Computed values

MoZn3 in Pm-3m, cubic
functional: DFT (r2SCAN)
r2SCAN square-wire resistivity ρ (w = 8 nm, T = 300 K): 29.9 μΩ cm